* monoclinic KPbMnCl₅ (C2/c): r2SCAN+U+rVV10 hull distance 87 meV per atom, calculated density 3.22 g/cc, ΔHf (incl. SOC) -1.594 eV/atom
* cubic Ca₆Sn₂NCl (Fm3̄m): r2SCAN+rVV10 hull distance 7 meV per atom, cohesive energy per atom 3.85 eV/atom, calculated density 3.41 g/cc, ΔHf (incl. SOC) -1.218 eV/atom